At the r²SCAN+rVV10 level, monoclinic Sb₃O₄Cl in P2/c, monoclinic shows a unit cell volume of 284.8 Å³, a number of formula units Z of 2 and a volume per atom of 17.80 Å³.

According to r²SCAN, hexagonal ScSb in P6₃/mmc, hexagonal has a unit cell volume (Z = 2) of 104.3 Å³.

At the r²SCAN level, SrCoO2 in Fmmm shows a unit cell volume (32 atoms) of 421.1 Å³.

According to PW91, TaNbO5 in Pmc21 has a unit cell volume of 243.0 Å³ and a number of formula units Z of 2.